Simulation summary

At the DFT (PBE) level, Ba₂SO [P4/mmm, No. 123] (remark: doubtful: it includes the strain energy of another functional's geometry) shows an energy of mixing ΔE_mix (reference states: BaS and BaO, both in space group Fm-3m) of 192.4 meV per atom.